Calculated properties

r2SCAN run on NbZr₃Sc₂N₆ (C2/m) finished: light transmittance τv of a 10 nm layer = 63 %, width of the photon-energy range with hyperbolic dispersion = 0.25 eV, average interband dielectric loss factor ε″ over the 800–2500 nm band = 43